{"formula": "hexagonal BaNiCuSi", "sg": "#187", "xc": "DFT-r2SCAN", "absorption of a small sphere in water (400 to 700 nm) [μm²/μm³]": 30, "absorption of a small sphere in water (700 to 1350 nm) [μm²/μm³]": 6.1}
{"formula": "PdBi2", "sg": "Fm-3m", "xc": "r2SCAN+rVV10", "absorption of a small sphere in water (400 to 700 nm) [μm²/μm³]": 14, "absorption of a small sphere in water (700 to 1350 nm) [μm²/μm³]": 4.4}
{"formula": "HfTaTc2", "sg": "Fm-3m", "xc": "DFT-r2SCAN", "absorption of a small sphere in water (400 to 700 nm) [μm²/μm³]": 6.7, "absorption of a small sphere in water (700 to 1350 nm) [μm²/μm³]": 7.7}
{"formula": "monoclinic Pt2GaGe", "sg": "#11", "xc": "DFT-r2SCAN", "absorption of a small sphere in water (400 to 700 nm) [μm²/μm³]": 11, "absorption of a small sphere in water (700 to 1350 nm) [μm²/μm³]": 4.3}
{"formula": "monoclinic MoGa3", "sg": "#12", "xc": "DFT-r2SCAN", "absorption of a small sphere in water (400 to 700 nm) [μm²/μm³]": 5.6, "absorption of a small sphere in water (700 to 1350 nm) [μm²/μm³]": 1.8}
{"formula": "Ti4C3S", "sg": "P63/mmc", "xc": "DFT-r2SCAN", "absorption of a small sphere in water (400 to 700 nm) [μm²/μm³]": 13, "absorption of a small sphere in water (700 to 1350 nm) [μm²/μm³]": 5.8}
{"formula": "BaPd2InSb", "sg": "P4/nmm", "xc": "r2SCAN+rVV10", "absorption of a small sphere in water (400 to 700 nm) [μm²/μm³]": 28, "absorption of a small sphere in water (700 to 1350 nm) [μm²/μm³]": 4.9}
{"formula": "VNi6Ga", "sg": "P4/mmm", "xc": "DFT-r2SCAN", "absorption of a small sphere in water (400 to 700 nm) [μm²/μm³]": 11, "absorption of a small sphere in water (700 to 1350 nm) [μm²/μm³]": 2.0}